Computed values

* SrCdGe (Pnma, #62), mobile holes (h⁺): r2SCAN with spin–orbit coupling (remark: The undoped crystal's own electrons and holes change the coefficient by 10 μV/K or more up to 10²⁰ per cm³ at 300 K, up to 10²⁰ at 600 K and up to 10²¹ at 900 K, and the second set's often at heavier doping and lower temperature too. Those values, of which some even have their sign reversed, hang on the overlap, and on giving electrons and holes the same relaxation time. r2SCAN can close a real gap. HSE06 gives these bands no gap) absolute Seebeck coefficient S(T = 300 K) at doping level N = 1e+18 cm⁻³ -24 μV K⁻¹, absolute Seebeck coefficient S(T = 300 K) at doping level N = 1e+19 cm⁻³ -23 μV K⁻¹, absolute Seebeck coefficient S(T = 300 K) at doping level N = 1e+20 cm⁻³ -5 μV K⁻¹, absolute Seebeck coefficient S(T = 300 K) at doping level N = 1e+21 cm⁻³ 19 μV K⁻¹
* PrBi2O4I (P4/mmm, #123), electrons in the conduction band: HSE06 absolute Seebeck coefficient S(T = 300 K) at doping level N = 1e+18 cm⁻³ -321 μV K⁻¹, absolute Seebeck coefficient S(T = 300 K) at doping level N = 1e+19 cm⁻³ -142 μV K⁻¹, absolute Seebeck coefficient S(T = 300 K) at doping level N = 1e+20 cm⁻³ -40 μV K⁻¹
* AuOF (R-3, #148), electrons in the conduction band: HSE06 with spin–orbit coupling absolute Seebeck coefficient S(T = 300 K) at doping level N = 1e+18 cm⁻³ -630 μV K⁻¹, absolute Seebeck coefficient S(T = 300 K) at doping level N = 1e+19 cm⁻³ -432 μV K⁻¹, absolute Seebeck coefficient S(T = 300 K) at doping level N = 1e+20 cm⁻³ -239 μV K⁻¹, absolute Seebeck coefficient S(T = 300 K) at doping level N = 1e+21 cm⁻³ -72 μV K⁻¹
* LiMgPO4 (Pnma, #62), electrons in the conduction band: HSE06 with spin–orbit coupling absolute Seebeck coefficient S(T = 300 K) at doping level N = 1e+18 cm⁻³ -406 μV K⁻¹, absolute Seebeck coefficient S(T = 300 K) at doping level N = 1e+19 cm⁻³ -215 μV K⁻¹, absolute Seebeck coefficient S(T = 300 K) at doping level N = 1e+20 cm⁻³ -69 μV K⁻¹
* MgCN2 (P63/mmc, #194), electrons in the conduction band: r2SCAN with spin–orbit coupling absolute Seebeck coefficient S(T = 300 K) at doping level N = 1e+18 cm⁻³ -579 μV K⁻¹, absolute Seebeck coefficient S(T = 300 K) at doping level N = 1e+19 cm⁻³ -381 μV K⁻¹, absolute Seebeck coefficient S(T = 300 K) at doping level N = 1e+20 cm⁻³ -193 μV K⁻¹, absolute Seebeck coefficient S(T = 300 K) at doping level N = 1e+21 cm⁻³ -60 μV K⁻¹
* BaAu2SnS4 (C2221, #20), electrons in the conduction band: r2SCAN with spin–orbit coupling (remark: The undoped crystal's own electrons and holes change the coefficient by 10 μV/K or more up to 10¹⁸ per cm³ at 900 K, and the second set's often at heavier doping and lower temperature too. Those values hang on the gap, and on giving electrons and holes the same relaxation time. r2SCAN usually makes a gap too narrow. HSE06 gives these bands a gap of 1.40 eV) absolute Seebeck coefficient S(T = 300 K) at doping level N = 1e+18 cm⁻³ -377 μV K⁻¹, absolute Seebeck coefficient S(T = 300 K) at doping level N = 1e+19 cm⁻³ -189 μV K⁻¹, absolute Seebeck coefficient S(T = 300 K) at doping level N = 1e+20 cm⁻³ -58 μV K⁻¹, absolute Seebeck coefficient S(T = 300 K) at doping level N = 1e+21 cm⁻³ -21 μV K⁻¹
* MgSn2F6 (P21/c, #14), mobile holes (h⁺): r2SCAN with spin–orbit coupling absolute Seebeck coefficient S(T = 300 K) at doping level N = 1e+18 cm⁻³ 733 μV K⁻¹, absolute Seebeck coefficient S(T = 300 K) at doping level N = 1e+19 cm⁻³ 535 μV K⁻¹, absolute Seebeck coefficient S(T = 300 K) at doping level N = 1e+20 cm⁻³ 339 μV K⁻¹, absolute Seebeck coefficient S(T = 300 K) at doping level N = 1e+21 cm⁻³ 159 μV K⁻¹
* Ca3TeSe2 (P-3m1, #164), electrons in the conduction band: r2SCAN with spin–orbit coupling absolute Seebeck coefficient S(T = 300 K) at doping level N = 1e+18 cm⁻³ -494 μV K⁻¹, absolute Seebeck coefficient S(T = 300 K) at doping level N = 1e+19 cm⁻³ -298 μV K⁻¹, absolute Seebeck coefficient S(T = 300 K) at doping level N = 1e+20 cm⁻³ -123 μV K⁻¹, absolute Seebeck coefficient S(T = 300 K) at doping level N = 1e+21 cm⁻³ -32 μV K⁻¹
* MgIn2Se2S2 (R-3m, #166), electrons in the conduction band: HSE06 with spin–orbit coupling absolute Seebeck coefficient S(T = 300 K) at doping level N = 1e+18 cm⁻³ -270 μV K⁻¹, absolute Seebeck coefficient S(T = 300 K) at doping level N = 1e+19 cm⁻³ -105 μV K⁻¹, absolute Seebeck coefficient S(T = 300 K) at doping level N = 1e+20 cm⁻³ -28 μV K⁻¹
* ordered Na0.5Li0.5YF4 (Cmcm, #63), mobile holes (h⁺): r2SCAN with spin–orbit coupling (remark: The holes are so heavy that they may hop rather than move in bands, which the calculation assumes) absolute Seebeck coefficient S(T = 300 K) at doping level N = 1e+18 cm⁻³ 741 μV K⁻¹, absolute Seebeck coefficient S(T = 300 K) at doping level N = 1e+19 cm⁻³ 543 μV K⁻¹, absolute Seebeck coefficient S(T = 300 K) at doping level N = 1e+20 cm⁻³ 348 μV K⁻¹, absolute Seebeck coefficient S(T = 300 K) at doping level N = 1e+21 cm⁻³ 170 μV K⁻¹
* CaMg2WN4 (Pmn21), holes: r2SCAN with spin–orbit coupling absolute Seebeck coefficient S(T = 300 K) at doping level N = 1e+18 cm⁻³ 749 μV K⁻¹, absolute Seebeck coefficient S(T = 300 K) at doping level N = 1e+19 cm⁻³ 552 μV K⁻¹, absolute Seebeck coefficient S(T = 300 K) at doping level N = 1e+20 cm⁻³ 358 μV K⁻¹, absolute Seebeck coefficient S(T = 300 K) at doping level N = 1e+21 cm⁻³ 186 μV K⁻¹
* NaBaBO3 (C2/m, #12), electrons in the conduction band: HSE06 with spin–orbit coupling absolute Seebeck coefficient S(T = 300 K) at doping level N = 1e+18 cm⁻³ -424 μV K⁻¹, absolute Seebeck coefficient S(T = 300 K) at doping level N = 1e+19 cm⁻³ -232 μV K⁻¹, absolute Seebeck coefficient S(T = 300 K) at doping level N = 1e+20 cm⁻³ -79 μV K⁻¹
* CaMgP2Se6 (R3, #146), mobile holes (h⁺): HSE06 with spin–orbit coupling absolute Seebeck coefficient S(T = 300 K) at doping level N = 1e+18 cm⁻³ 660 μV K⁻¹, absolute Seebeck coefficient S(T = 300 K) at doping level N = 1e+19 cm⁻³ 462 μV K⁻¹, absolute Seebeck coefficient S(T = 300 K) at doping level N = 1e+20 cm⁻³ 266 μV K⁻¹, absolute Seebeck coefficient S(T = 300 K) at doping level N = 1e+21 cm⁻³ 85 μV K⁻¹
* cubic CsCdCl3 (Pm-3m), electrons: HSE06 with spin–orbit coupling absolute Seebeck coefficient S(T = 300 K) at doping level N = 1e+18 cm⁻³ -326 μV K⁻¹, absolute Seebeck coefficient S(T = 300 K) at doping level N = 1e+19 cm⁻³ -145 μV K⁻¹, absolute Seebeck coefficient S(T = 300 K) at doping level N = 1e+20 cm⁻³ -39 μV K⁻¹
* BiCdS2Br (C2/m, #12), mobile holes (h⁺): HSE06 with spin–orbit coupling absolute Seebeck coefficient S(T = 300 K) at doping level N = 1e+18 cm⁻³ 581 μV K⁻¹, absolute Seebeck coefficient S(T = 300 K) at doping level N = 1e+19 cm⁻³ 386 μV K⁻¹, absolute Seebeck coefficient S(T = 300 K) at doping level N = 1e+20 cm⁻³ 221 μV K⁻¹, absolute Seebeck coefficient S(T = 300 K) at doping level N = 1e+21 cm⁻³ 90 μV K⁻¹
* Y7ScO12 (C2/c, #15), electrons in the conduction band: HSE06 with spin–orbit coupling absolute Seebeck coefficient S(T = 300 K) at doping level N = 1e+18 cm⁻³ -424 μV K⁻¹, absolute Seebeck coefficient S(T = 300 K) at doping level N = 1e+19 cm⁻³ -232 μV K⁻¹, absolute Seebeck coefficient S(T = 300 K) at doping level N = 1e+20 cm⁻³ -80 μV K⁻¹, absolute Seebeck coefficient S(T = 300 K) at doping level N = 1e+21 cm⁻³ -18 μV K⁻¹